Calculated properties

We ran DFT-r2SCAN on ZrMo2Mn9 in Cm and found that its crystal density is 7.59 g/cm3.
We ran DFT-r2SCAN on LuAuSi in F-43m and found that its crystal density is 10.50 g/cm3, its formation energy with respect to competing phases is 107 meV/atom and its cohesive energy Ec is 4.86 eV atom⁻¹.
We ran DFT-r2SCAN on In2GeO2 in P2/m and found that its crystal density is 5.71 g/cm3, its formation energy with respect to competing phases is 19 meV/atom and its cohesive energy Ec is 4.09 eV atom⁻¹.
When a-Nb6.8Hf3.9Te21.6O67.8 is calculated with r²SCAN+rVV10 (remark: a learned potential made the glass), the mass per unit volume is 5.678 g/cm3, the Young's modulus E is 54.421 GPa, the ⟨CN_cation⟩ is 4.660, the mean nearest-neighbour bond distance is 1.983 angstrom and the formation energy is -1.820 eV atom⁻¹.
When NiHf2O5 in P21/c is calculated with r²SCAN+U, the crystal density is 9.38 g/cm3 and the formation energy with respect to competing phases is 69 meV/atom.
We ran DFT-r2SCAN on Ta2NbC2 in C2/c and found that its crystal density is 12.27 g/cm3, its formation energy with respect to competing phases is 52 meV/atom, its cohesive energy Ec is 8.17 eV atom⁻¹ and its D(EF) is 0.33 per eV per atom.
When Cu2NiWS5 in P3 is calculated with r²SCAN+rVV10, the crystal density is 5.70 g/cm3, the formation energy with respect to competing phases is 81 meV/atom, the cohesive energy Ec is 4.58 eV atom⁻¹ and the D(EF) is 0.28 per eV per atom.
We ran DFT-r2SCAN on Mn2SnGe in P-6m2 and found that its crystal density is 6.78 g/cm3, its formation energy with respect to competing phases is 107 meV/atom, its cohesive energy Ec is 3.43 eV atom⁻¹ and its D(EF) is 0.30 per eV per atom.
We ran r²SCAN+rVV10 on amorphous germanium-tellurium-selenium (44 at.% Ge, 24 at.% Te and 32 at.% Se) (remark: a learned potential made the glass) and found that its mass per unit volume is 5.038 g/cm3, its Young's modulus E is 25.659 GPa, its average coordination number Z is 2.880, its mean nearest-neighbour bond distance is 2.564 angstrom and its formation energy is -0.063 eV atom⁻¹.
When ScInO3 in R-3 is calculated with DFT-PBEsol, the crystal density is 5.282 g/cm3, the average distance from each atom to its closest neighbor is 2.069 angstrom, the cell length a is 5.457 angstrom, the lattice constant c is 15.20 angstrom and the mean In-site bond distance (CN = 6) is 2.184 angstrom.
We ran DFT-PBEsol on HgZn3S3Se in P3m1 and found that its crystal density is 5.550 g/cm3, its average distance from each atom to its closest neighbor is 2.366 angstrom, its cell length a is 3.893 angstrom, its lattice constant c is 13.04 angstrom and its mean Hg-site bond distance (CN = 4) is 2.573 angstrom.
When Co4PtNi in P-6m2 is calculated with DFT-r2SCAN, the crystal density is 11.56 g/cm3, the average distance from each atom to its closest neighbor is 2.455 angstrom, the cell length a is 2.576 angstrom, the lattice constant c is 12.24 angstrom and the mean Pt-site bond distance (CN = 12) is 2.625 angstrom.
When K2Sn2Se5 in C2/c is calculated with r²SCAN+rVV10, the crystal density is 4.42 g/cm3, the formation energy with respect to competing phases is -7 meV/atom and the cohesive energy Ec is 3.34 eV atom⁻¹.
We ran DFT-r2SCAN on Sc4MnRh6Si6 in Im-3m (no spin) and found that its crystal density is 6.70 g/cm3, its cohesive energy Ec is 5.66 eV atom⁻¹ and its D(EF) is 0.543 per eV per atom.
When La5Sc4Ga4 in I4/m is calculated with DFT-r2SCAN, the crystal density is 5.30 g/cm3.
We ran DFT-PBEsol on HfV4 in C2/m and found that its crystal density is 8.683 g/cm3, its average distance from each atom to its closest neighbor is 2.476 angstrom, its cell length a is 12.54 angstrom, its b-axis length is 4.250 angstrom, its lattice constant c is 2.756 angstrom and its β angle of the conventional unit cell is 95.44 degrees.
We ran DFT-r2SCAN on YCuSn2 in Cmcm and found that its crystal density is 7.11 g/cm3, its formation energy with respect to competing phases is 116 meV/atom, its cohesive energy Ec is 4.03 eV atom⁻¹ and its D(EF) is 0.31 per eV per atom.
When Hf2SnSe6 in C2/m is calculated with r²SCAN+rVV10, the crystal density is 6.668 g/cm3, the average distance from each atom to its closest neighbor is 2.658 angstrom, the cell length a is 16.86 angstrom, the b-axis length is 3.772 angstrom, the lattice constant c is 7.682 angstrom and the β angle of the conventional unit cell is 104.6 degrees.
We ran DFT-r2SCAN on amorphous Zr55B20Cu14Si11 (remark: a learned potential made the glass) and found that its mass per unit volume is 6.241 g/cm3 and its formation energy is -0.329 eV atom⁻¹.
We ran DFT-r2SCAN on Co3S4 in Fd-3m and found that its crystal density is 4.81 g/cm3, its formation energy with respect to competing phases is -43 meV/atom and its cohesive energy Ec is 4.25 eV atom⁻¹. When Co3S4 (Fd-3m) is measured, the density is 4.8 g/cm³ (linnaeite).
We ran DFT-r2SCAN on Zr6Ti4Al3Sb3 in P-62m and found that its crystal density is 6.19 g/cm3, its formation energy with respect to competing phases is -5 meV/atom, its cohesive energy Ec is 5.09 eV atom⁻¹ and its D(EF) is 0.52 per eV per atom.
We ran r²SCAN+rVV10 on amorphous germanium-antimony-sulfur (29 at.% Ge, 18 at.% Sb and 53 at.% S) (remark: a learned potential made the glass) and found that its volumetric mass density is 3.83 g/cm3.
We ran r²SCAN+rVV10 on a-Bi20Ti11La6.8O62.2 (remark: a learned potential made the glass) and found that its mass per unit volume is 7.119 g/cm3, its Young's modulus E is 61.188 GPa, its ⟨CN_cation⟩ is 5.566, its mean nearest-neighbour bond distance is 2.240 angstrom and its formation energy is -2.405 eV atom⁻¹.
When Gd3Al5O12 in Ia-3d is calculated with DFT-r2SCAN, the crystal density is 5.98 g/cm3, the formation energy with respect to competing phases is -7 meV/atom and the cohesive energy Ec is 6.72 eV atom⁻¹. Experiment gives it a density of 5.95 g/cm³ (garnet).